Simulation summary

Rh3TbB (#221) / r2SCAN meta-GGA / density of states at the Fermi level 0.61 per eV per atom
CuGePS (#160) / HISS / calculated smallest valence-to-conduction band gap at the same k-point 1.180 eV / isotropic shear modulus μ (Hill approximation) 51.14 GPa / Young's modulus (Voigt–Reuss–Hill average) 129.1 GPa / elastic modulus C11 164.8 GPa / elastic modulus C12 55.81 GPa / elastic modulus C13 47.15 GPa
Al5NiWTi (#3), +3% uniaxial strain along [010], other dimensions held / DFT (PBEsol) / reflectance (589 nm) 46.75 % / real refractive index (589 nm) 3.463 / extinction coefficient k at 589 nm 2.469 / real refractive index (193 nm) 1.517 / extinction coefficient k at 193 nm 2.933
NiCs2P2S6 (#14) / r²SCAN+rVV10 / stiffness coefficient c11 85.1 GPa / stiffness coefficient c12 8.0 GPa / stiffness coefficient c13 8.2 GPa / stiffness coefficient c22 34.4 GPa / stiffness coefficient c23 13.7 GPa / stiffness coefficient c33 30.1 GPa
Ga4N2PSb (#8) / DFT (PBEsol) / lowest Γ-point phonon frequency excluding acoustic modes (imaginary reported as negative) 62.82 cm-1
Al2CaSiO6 (#9), at 600 K / r2SCAN meta-GGA / phonon thermal conductivity (κph) 4.5 W/(m K) / phonon thermal conductivity of the isotopically pure crystal 4.5 W/(m K) / κ_lat (grain size 100 nm) 3.8 W/(m K) / lattice contribution to the thermal diffusivity 1.3 mm²/s / volumetric specific heat at constant volume 3.46 MJ/(m³ K) / heat-capacity-weighted anharmonic linewidth (% of frequency) 2.8
NiGe2 (nickel digermanide) (#58) / r2SCAN meta-GGA / stiffness coefficient c44 33.2 GPa / stiffness coefficient c55 94.6 GPa / stiffness coefficient c66 84.1 GPa
C6H5IO (#19) / r²SCAN+rVV10 / hull distance 210 meV/atom / E_coh per atom 4.90 eV per atom / crystallographic density Dx 2.34 g/cc / formation energy E_f calculated with spin–orbit coupling (SOC) -0.114 eV per atom